Calculated properties

compound, space group, functional, result
tetragonal Pb2SeS, "P4/mmm, #123", PBE, unit cell volume 114.4 Å³; number of atoms in the cell 4
orthorhombic PdV2Ta6, "Immm, #71", r2SCAN, unit cell volume (Z = 2) 299.6 Å³
monoclinic InTlRb2Br4, "P2/m, #10", r²SCAN+rVV10, unit cell volume (8 atoms) 303.6 Å³
tetragonal Rh4MnCa2Sb3, "P-4m2, #115", r2SCAN, unit cell volume 203.1 Å³; number of atoms in the cell 10
orthorhombic Tl3Zn3Nd2, "Pmmm, #47", PBE, volume of the conventional unit cell 200.0 Å³; number of formula units Z 1; volume per atom 25.00 Å³
monoclinic PbLiKF4, "P2_1/m, #11", r2SCAN, volume of the unit cell 225.7 Å³; number of formula units Z 2
monoclinic Pt2HfNbS8, "C2/m, #12", rVV10, unit-cell volume 490.1 Å³; number of atoms in the cell 24
Mg3(AsO4)2, P21/c, r2SCAN, unit cell volume (26 atoms) 344.0 Å³
orthorhombic ZnSiPSb, "Pmm2, #25", PBE, conventional cell volume 94.24 Å³; number of formula units Z 1
rhombohedral TiMgO2, "R3m, #160", r2SCAN, cell volume V (hexagonal axes) 112.9 Å³; number of formula units Z 3; volume per atom 9.410 Å³
cubic InZnSc, "F-43m, #216", r²SCAN+rVV10, cell volume V 253.3 Å³; number of atoms in the cell 12
trigonal Sn2CuNi8Pt, "P3m1, #156", PBEsol, cell volume (12 atoms) 147.9 Å³; volume per atom 12.32 Å³